{"compound": "In3Ga8", "space_group": "Immm", "method": "r2SCAN", "NN Ga–Ga separation [Å]": 2.47, "minimum In–Ga interatomic distance [Å]": 3.16}
{"compound": "Na3Cd2PaS6", "space_group": "C2/m", "method": "r2SCAN", "minimum Pa–S interatomic distance [Å]": 2.66, "minimum Cd–S interatomic distance [Å]": 2.74, "minimum Na–S interatomic distance [Å]": 2.86}
{"compound": "Sc2Zr2Rh3", "space_group": "R-3m", "method": "r2SCAN", "minimum Zr–Rh interatomic distance [Å]": 2.73, "minimum Sc–Rh interatomic distance [Å]": 2.82}
{"compound": "FeAuAl2", "space_group": "P4/mmm", "method": "r2SCAN", "minimum Fe–Al interatomic distance [Å]": 2.51, "minimum Au–Al interatomic distance [Å]": 2.74}
{"compound": "La2RuCu3Ge4", "space_group": "P-4m2", "method": "r2SCAN", "minimum Cu–Ge interatomic distance [Å]": 2.48, "minimum Ru–Ge interatomic distance [Å]": 2.49, "minimum La–Cu interatomic distance [Å]": 3.24}
{"compound": "C12H12CoO6", "space_group": "P21/c", "method": "r2SCAN+rVV10", "minimum H–O interatomic distance [Å]": 0.97, "minimum H–C interatomic distance [Å]": 1.08, "minimum C–O interatomic distance [Å]": 1.26, "NN C–C separation [Å]": 1.34, "minimum Co–O interatomic distance [Å]": 2.07}
{"compound": "Rb2NaNiBr6", "space_group": "R-3m", "method": "r2SCAN+U+rVV10", "minimum Ni–Br interatomic distance [Å]": 2.51, "minimum Na–Br interatomic distance [Å]": 2.80, "minimum Rb–Br interatomic distance [Å]": 3.68}
{"compound": "Ba5Sr7", "space_group": "Pmm2", "method": "r2SCAN", "NN Ba–Ba separation [Å]": 4.31, "NN Sr–Sr separation [Å]": 4.33}
{"compound": "KTlReCl6", "space_group": "P-31c", "method": "r2SCAN+rVV10", "minimum Re–Cl interatomic distance [Å]": 2.36, "minimum K–Cl interatomic distance [Å]": 3.11, "minimum Tl–Cl interatomic distance [Å]": 3.15}
{"compound": "Ba3OsO6", "space_group": "P-1", "method": "r2SCAN", "minimum Os–O interatomic distance [Å]": 1.91, "minimum Ba–O interatomic distance [Å]": 2.55}
{"compound": "K2MgFeCl6", "space_group": "C2/m", "method": "r2SCAN+U", "minimum Fe–Cl interatomic distance [Å]": 2.43, "minimum Mg–Cl interatomic distance [Å]": 2.48, "minimum K–Cl interatomic distance [Å]": 3.18}
{"compound": "Ra2BeSb2", "space_group": "Ibam", "method": "r2SCAN+rVV10", "minimum Be–Sb interatomic distance [Å]": 2.63, "minimum Ra–Be interatomic distance [Å]": 3.43}
{"compound": "MnNiP2", "space_group": "Pmc21", "method": "r2SCAN", "minimum Mn–P interatomic distance [Å]": 2.24, "minimum Ni–P interatomic distance [Å]": 2.28}
{"compound": "Ga2GeO5", "space_group": "Pnnm", "method": "r2SCAN", "minimum Ge–O interatomic distance [Å]": 1.74, "minimum Ga–O interatomic distance [Å]": 1.89}
{"compound": "Li2NiP2S6", "space_group": "P312", "method": "r2SCAN", "minimum P–S interatomic distance [Å]": 2.03, "minimum Ni–S interatomic distance [Å]": 2.48, "minimum Li–S interatomic distance [Å]": 2.59}
{"compound": "Y4NS2", "space_group": "R-3m", "method": "r2SCAN", "minimum Y–N interatomic distance [Å]": 2.49, "minimum Y–S interatomic distance [Å]": 2.77}
{"compound": "Nd3FeO6", "space_group": "Cmc21", "method": "r2SCAN+U", "minimum Fe–O interatomic distance [Å]": 1.89, "minimum Nd–O interatomic distance [Å]": 2.31}
{"compound": "Sc6SiTe3Se2", "space_group": "C2/m", "method": "r2SCAN", "minimum Sc–Si interatomic distance [Å]": 2.61, "minimum Sc–Se interatomic distance [Å]": 2.76, "minimum Sc–Te interatomic distance [Å]": 2.95}
{"compound": "U2N2S", "space_group": "P-3m1", "method": "r2SCAN", "minimum U–N interatomic distance [Å]": 2.27, "minimum U–S interatomic distance [Å]": 2.93}
{"compound": "CoIr4Ga3", "space_group": "I4/mmm", "method": "r2SCAN", "minimum Ir–Ga interatomic distance [Å]": 2.58, "minimum Co–Ir interatomic distance [Å]": 2.61}
{"compound": "La3HfP4", "space_group": "Cmmm", "method": "r2SCAN", "minimum Hf–P interatomic distance [Å]": 2.73, "minimum La–P interatomic distance [Å]": 2.92}
{"compound": "BaSnAs2", "space_group": "I4/mcm", "method": "r2SCAN+rVV10", "minimum Sn–As interatomic distance [Å]": 2.67, "minimum Ba–As interatomic distance [Å]": 3.43}
{"compound": "NiCoSe2", "space_group": "P-4m2", "method": "r2SCAN+rVV10", "minimum Co–Se interatomic distance [Å]": 2.33, "minimum Ni–Se interatomic distance [Å]": 2.33}
{"compound": "BaLa2In2Se7", "space_group": "Pbam", "method": "r2SCAN+rVV10", "minimum In–Se interatomic distance [Å]": 2.58, "minimum La–Se interatomic distance [Å]": 3.01, "minimum Ba–Se interatomic distance [Å]": 3.42}